Simulation summary

DFT (PBEsol) gives Hg₄SSe₂Te in Pm a unit-cell volume of 234.3 Å³ and a number of formula units Z of 1.

optPBE-vdW predicts that intermetallic Pt₂Pd₂Mg in Immm has a volume of the conventional unit cell (Z = 2) of 157.6 Å³.